Task: estimate the DFT (PBE) result for H₂Na₂O (P4₂/m, #84).
Answer: total magnetic moment 0.00 μB/formula unit

Q: What does r2SCAN+rVV10 give for Sr3B2Se6 (Pnnm)?
A: The total magnetic moment is 0.00 μB/formula unit.

Q: What does r2SCANh give for pyrophanite (MnTiO3) (R-3)?
A: The total magnetic moment is 0.00 μB/formula unit.

Task: estimate the r2SCAN meta-GGA result for FeMn₇Ni₂Pd₆ (C2, #5) (remark: not the ground state; doubtful: it relaxed to a cell whose proportions differ from the given one's by over 8%).
Answer: total magnetic moment 36.28 μB/formula unit

Task: estimate the r2SCAN meta-GGA result for Cs₂F₆LuTl (P2₁/c, #14).
Answer: total magnetic moment 0.00 μB/formula unit

Q: What does r2SCAN meta-GGA give for pyrochlore Bi₂O₇Ru₂?
A: The total magnetic moment is 0.00 μB/formula unit.

Task: estimate the r2SCAN meta-GGA result for Al₃Co₄Fe (Im-3m, #229).
Answer: total magnetic moment 5.00 μB/formula unit

Q: What does r2SCAN meta-GGA give for LiMoO₄Tl (P6₃, #173)?
A: The total magnetic moment is 0.00 μB/formula unit.